Calculated properties

Calculations on Na2MgO2 (Pnma) with DFT (r2SCAN) yield a net moment of 0.00 μB per atom.
With DFT (r2SCAN), we obtain for ScVCrH7 (Cmcm) a density of 3.84 g/cm³, a cohesive energy of 3.12 eV/atom and a states at Fermi level of 0.208 per eV per atom.
With DFT (r2SCAN), we obtain for ScHfTi2N4 (R3m) a share of sunlight that a flat surface absorbs of 43 %, a plasmonic quality −ε1/ε2 at 633 nm of 0.50, a reflectance at 633 nm of 46 %, a contrast of the reflectance between polarisations at 633 nm of 16 points and a ratio of the second-greatest to the greatest of the three principal plasma energies of 1.
With DFT (r2SCAN), we obtain for RbLiSnO2 (C2/m) an electronic permittivity of 3.64, a lowest optical vibration at Γ of 41 cm⁻¹, a highest vibration at Γ, with the longitudinal shift of 706 cm⁻¹ and a birefringence within the layers of 0.228.
Calculations on CdBeSeTe (P3m1) with DFT (PBEsol) yield a volume of 25.0 Å³ per atom.
With HSEsol, we obtain for Ag2PdBr6 (C2/m) a net moment of 0.00 μB per atom.
With r2SCAN+U, scaled to measurement, we obtain for sinhalite (MgAlBO4) an energy of Mn²⁺'s emission from r2SCAN+U of 1.83 eV.
Calculations on ordered AlP0.5Sb0.5 (P-4m2) (at p = 4 GPa) with DFT (PBE) (remark: doubtful) yield a mean electron mass of 0.26 electron masses.
With DFT (PBE), we obtain for VO2 (P42/nmc) a largest atomic moment of 0.78 μB, a magnetisation of 0.27 T, a size of the spin polarisation at Fermi level of 99 % and a lead of parallel spins over the best other order of 1 meV per magnetic atom.
Calculations on NaSrP (P-62m) with DFT (r2SCAN) yield a volume of 25.3 Å³ per atom.
Calculations on Li7Mg2Ga7O16 (Pc) with DFT (r2SCAN) yield a net moment of 0.00 μB per atom.
With DFT (r2SCAN), we obtain for NiTh2N3 (Immm) (remark: the magnetic order is undecided) a largest atomic moment of 0.48 μB, a magnetisation of 0.00 T, a size of the spin polarisation at Fermi level of 0.0 % and a lead of parallel spins over the best other order of -1 meV per magnetic atom.
Calculations on Tm3Co4Ni3B2 (R3m) with DFT (PBE) yield an energy of formation of -0.47 eV per atom.
With DFT (PBEsol), we obtain for D03 TaW3(110) surface (6.7 Å slab) a calculated band gap of 0.00 eV.
Calculations on Mg2Zn3Si4As9 (C2) with DFT (r2SCAN) yield a calculated band gap of 0.00 eV.
Calculations on tetragonal scheelite BiVO4 with DFT (r2SCAN) yield an electronic permittivity by r2SCAN of 6.52.
With r2SCAN+U, we obtain for RbNbO3 (P4mm) a density of 4.64 g/cm³ and an energy above competing phases of 19 meV/atom.
With DFT (PBE), we obtain for La2Au7Sb3 (R32) a net moment of 0.00 μB per atom.
With DFT (PBEsol), we obtain for Si3Ge2Sn (P3m1) (+0.75% strain applied along the [1-100] axis) an energy relative to the unstrained cell of 0.367 meV/atom and a uniaxial stress, positive in tension of 0.816 GPa.
With DFT (r2SCAN), we obtain for HfMnAs2 (Pnnm) a volume of 19.6 Å³ per atom.
Calculations on Cs2AgAuBr6 (I4/mmm) with HSEsol yield a calculated least direct gap of 1.34 eV, a density of 5.21 g/cm³ and an energy above competing phases of -13 meV/atom.
Calculations on B3 AlAs (under biaxial strain of +1.6% in the (111) plane, other dimensions fixed) with PBE+D3 yield a calculated band gap of 1.43 eV. As measured, unstrained AlAs (F-43m) has a band gap of 2.16 eV (approximate).
Calculations on Th8C (Fm-3m) with DFT (r2SCAN) yield a calculated band gap of 0.00 eV.
Calculations on Lu2SnC MAX phase with a learned potential, quasi-harmonic to first order, on a structure that the potential relaxed and DFT didn't yield a mean linear thermal expansion at 300 K by a learned potential of 9.0 10⁻⁶/K, a mean linear thermal expansion from 300 to 1000 K by a learned potential of 9.5 10⁻⁶/K, a mean Grüneisen parameter at 300 K by a learned potential of 1.37, a thermal pressure coefficient at 300 K by a learned potential of 2.49 MPa/K, a thermal expansion along a at 300 K by a learned potential of 9.9 10⁻⁶/K and a thermal expansion along b at 300 K by a learned potential of 9.9 10⁻⁶/K.
Calculations on ordered Al0.5Ga0.5As(100) surface (P-4m2) (18.3 Å slab) with DFT-LDA (remark: doubtful: it includes the strain energy of another functional's geometry) yield a surface energy of 0.88 J/m².
With DFT (PBE), we obtain for LaZn (Pm-3m) (in the YZn lattice) a density of states within about 0.2 eV of the Fermi level of 0.920 states/eV per atom and a mean Fermi velocity of 4.984 10⁵ m/s.
With r2SCAN+D4, we obtain for IrAsTe (P213) a volume of 19.7 Å³ per atom.
Calculations on ZrMnFePt5 (I4mm) with DFT (r2SCAN) yield a calculated band gap of 0.00 eV.
With DFT (PBEsol), we obtain for rock salt ZnO (Fm-3m) (at p = 3 GPa) an elastic constant C44 of 83.45 GPa, a Poisson's ratio (Hill average) of 0.337, a longitudinal speed of sound in a polycrystal of 6.519 km/s, a transverse speed of sound in a polycrystal of 3.232 km/s and an elastic Debye temperature of 507.9 K. Experiment gives ZnO (P63mc) at ambient pressure a Poisson's ratio of 0.34. Experiment gives ZnO (wurtzite, P63mc) at ambient pressure a transverse speed of sound of 2.833 km/s (single crystal, 293 K, Hill average from single-crystal constants, ultrasonic pulse) and a Debye temperature of 416 K (extrapolated to 0 K). Experiment gives ZnO (zincite, P63mc) at ambient pressure a longitudinal speed of sound of 6.4 km/s.
With DFT (r2SCAN), we obtain for Tm3AuC (Pm-3m) a density of 11.18 g/cm³, an energy above competing phases of 95 meV/atom and a states at Fermi level of 0.84 per eV per atom.
With r2SCAN+rVV10, we obtain for PbAs2O6 (P-31m) a volume of 12.6 Å³ per atom.
Calculations on YWN3 (Cc) with DFT (r2SCAN) yield a net moment of 0.00 μB per atom.